{"formula": "BaTlBi", "sg": "P3m1, #156", "xc": "r2SCAN+rVV10", "total spin moment per formula unit [μB]": 0.00}
{"formula": "Mn6NiAs2", "sg": "P-62m, #189", "xc": "DFT-LDA", "remark": "doubtful; another spin order may be lower", "total spin moment per formula unit [μB]": 2.25}
{"formula": "Ta2B2Sb", "sg": "P4/mbm, #127", "xc": "GGA-PBE", "total spin moment per formula unit [μB]": 0.00}
{"formula": "SrCa3Ni13", "sg": "R3m, #160", "xc": "r²SCAN", "remark": "the magnetic order is undecided", "total spin moment per formula unit [μB]": 5.20}
{"formula": "PrBr", "sg": "P6_3/mmc, #194", "xc": "r2SCAN+rVV10", "remark": "4f moments left out", "total spin moment per formula unit [μB]": 0.00}
{"formula": "Ag3Sn5Bi2", "sg": "Cmmm", "xc": "r2SCAN+rVV10", "total spin moment per formula unit [μB]": 0.00}
{"formula": "Zn4SiTe6", "sg": "P-42m, #111", "xc": "r2SCAN+rVV10", "total spin moment per formula unit [μB]": 0.00}
{"formula": "ZrSi2S6", "sg": "C222, #21", "xc": "optB86b-vdW", "total spin moment per formula unit [μB]": 0.00}
{"formula": "BaFe4O5", "sg": "Immm, #71", "xc": "r2SCAN+U", "total spin moment per formula unit [μB]": 0.00}
{"formula": "V4AuGeN2", "sg": "P-6m2, #187", "xc": "r²SCAN", "total spin moment per formula unit [μB]": 0.09}
{"formula": "SrPbFeNbO6", "sg": "F-43m, #216", "xc": "GGA-PBEsol", "remark": "not the ground state", "total spin moment per formula unit [μB]": 4.68}
{"formula": "Nd3CuAl5", "sg": "P-3m1, #164", "xc": "r²SCAN", "remark": "4f moments left out", "total spin moment per formula unit [μB]": 0.00}